Computed values

r2SCAN gives hexagonal Zr<sub>2</sub>NiZn<sub>3</sub> (space group P6<sub>3</sub>/mmc) a mean atoms-in-molecules (AIM) basin volume for Zr of 16.2 Å³, a mean atoms-in-molecules (AIM) basin volume for Ni of 16.1 Å³ and a mean atoms-in-molecules (AIM) basin volume for Zn of 15.5 Å³.